Task: estimate the PBEsol+DMFT result for Co₃Ga₂ (P4/mmm, No. 123).
Answer: γ 32.225 mJ/(mol K²)

Task: estimate the r2SCAN result for MgIn₂GeN₄ (I4̄2m, No. 121).
Answer: heat capacity Cv at 50 K 22.4 J/(mol K), heat capacity Cv at 100 K 58.4 J/(mol K), heat capacity Cv at 200 K 112.8 J/(mol K), heat capacity Cv at 298 K 146.4 J/(mol K), heat capacity Cv at 600 K 182.4 J/(mol K) and heat capacity Cv at 1000 K 192.8 J/(mol K)

Task: estimate the PBEsol+DMFT result for a (110) film of Fe2Ge (about 11 Å thick, with Ru for the outermost Fe).
Answer: γ 51.27 mJ/(mol K²)

Q: What does r2SCAN give for MgZr₂Al (P4/mmm, No. 123)?
A: The energy above the hull (EAH) is 66 meV per atom, the cohesive energy Ec is 4.41 eV atom⁻¹, the DOS at EF is 0.62 per eV per atom, the band-structure Sommerfeld coefficient γ_band is 5.88 mJ/(mol K²) and the density is 4.65 g cm⁻³.